DFT results

* USnTe (space group P4/nmm, no. 129): r²SCAN+rVV10 absorptive part ε_2 of the interband dielectric function averaged from 800 to 2500 nm 31
* VW2Al (space group P42/mmc, no. 131): DFT-r2SCAN absorptive part ε_2 of the interband dielectric function averaged from 800 to 2500 nm 51
* Sc3TaRu4 (space group I4/mmm, no. 139): DFT-r2SCAN absorptive part ε_2 of the interband dielectric function averaged from 800 to 2500 nm 13
* AgAu4Ga2 (space group C2/m, no. 12): DFT-r2SCAN absorptive part ε_2 of the interband dielectric function averaged from 800 to 2500 nm 44